| formula | space group | functional | result |
|---|---|---|---|
| LaFeF6 | Fm-3m | PBEsol | cell volume (Z = 4) 614.6 Å³; volume per atom 19.21 Å³ |
| ordered Hf3Te0.5Se1.5 | Amm2 | r2SCAN+rVV10 | cell volume (20 atoms) 444.2 Å³ |
| Ge3SbN3S3 | P6_3 | r2SCAN+rVV10 | cell volume 375.4 Å³; number of formula units Z 2 |
| NbMoS3 | P21/m | PET-OMAD-S (machine-learned potential) | cell volume 166.2 Å³; number of atoms in the cell 10 |